{"formula": "LiMg2AlS4", "sg": "No. 65", "xc": "DFT (r2SCAN)", "unit cell volume (Z = 2) [Å³]": 270.1}
{"formula": "Li2TlAsI6", "sg": "No. 148", "xc": "DFT (r2SCAN)", "unit cell volume (hexagonal axes, 30 atoms) [Å³]": 1141}